Simulation summary

Crystal & Symmetry & Method & Unit-cell volume (hexagonal axes) [Å³] & Number of atoms in the cell & Volume per atom [Å³] \\
\hline
zirconium titanium niobium nitride (Zr2Ti4NbN7) & R-3m & rSCAN & 437.8 & 42 & 10.42 \\